## Pd4AgSe [P21/m, no. 11]
r²SCAN results
EFG tensor eigenvalue V_zz for Ag: 3.59 ×10²¹ V/m²
asymmetry parameter η of the Ag EFG tensor: 0.23
EFG tensor eigenvalue V_zz for Se: 6.84 ×10²¹ V/m²
asymmetry parameter η of the Se EFG tensor: 0.49

## WSnO4 [Pnna, no. 52], (100) plane strained biaxially by +0.75%
DD-RSH-CAM results
remark: doubtful: the cell may not be fully relaxed
calculated min. direct gap: 2.812 eV
measured: unstrained WSnO4 (β, P213): optical gap 2.91 eV (powder, microcubes)

## CrIr2 [C2/m, no. 12]
PBEsol+DMFT results
max. long-lived d moment (PM state): 0.365 Bohr magnetons
largest equal-time local magnetic moment of any d shell: 2.070 Bohr magnetons
quasiparticle mass enhancement: 1.205

## 6H-barium titanium oxide, Sc substituting for Ba (Sc_Ba) (site 1 of 2), 1 of 6 replaced
GGA-PBEsol results
unit-cell edge length a: 5.719 Å
unit-cell parameter c: 13.73 Å
per-atom volume change ΔV/V_0: -1.194 %

## Ag2HgGeSeS3 [Cm, no. 8]
r2SCAN with spin–orbit coupling results
remark: The undoped crystal's own electrons and holes change the coefficient by 10 μV/K or more up to 10¹⁹ per cm³ at 600 K and up to 10²⁰ at 900 K, and the second set's often at heavier doping and lower temperature too. Those values, of which some even have their sign reversed, hang on the gap, and on giving electrons and holes the same relaxation time. r2SCAN usually makes a gap too narrow. HSE06 gives these bands a gap of 1.04 eV
undoped conductivity σ divided by scattering time τ at 300 K: 0.00066 ×10¹⁸ per Ω m s
undoped conductivity σ divided by scattering time τ at 600 K: 0.11 ×10¹⁸ per Ω m s
undoped conductivity σ divided by scattering time τ at 900 K: 0.73 ×10¹⁸ per Ω m s

## LaRh2B2 [I4/mmm, no. 139]
r²SCAN results
EFG tensor eigenvalue V_zz for B: 0.71 ×10²¹ V/m²
asymmetry parameter η of the B EFG tensor: 0.00
modulus of the boron nuclear quadrupole coupling e²Qq/h: 0.701 MHz
highest B NQR frequency: 0.350 MHz

## RbLaO2 [R-3m]
r²SCAN results
a-axis lattice thermal conductivity at 300 K (r2SCAN, phonon BTE): 5.45 W/(m K)
lattice contribution to the thermal conductivity along b at 300 K (Boltzmann transport, r2SCAN meta-GGA): 5.45 W/(m K)
phonon thermal conductivity along the c axis at 300 K from r2SCAN Boltzmann transport calculations: 2.36 W/(m K)
phonon mean-free-path at a normalised accumulated thermal conductivity of 0.5 at 300 K (Peierls–Boltzmann equation, r²SCAN): 10.9 nm
average LTC at 300 K excluding isotope scattering, from r2SCAN Boltzmann transport calculations: 4.43 W/(m K)
τ_4ph⁻¹/τ_tot⁻¹ for heat-carrying modes (r2SCAN-BTE, T = 300 K): 14.1 %

## KNaPdTe2 [Cmc21, no. 36]
r2SCAN+rVV10 results
effective mass of holes in the c direction: 0.81 m_e
m_h* along b: 1.2 m_e
hole eff. mass (a direction): 1.7 m_e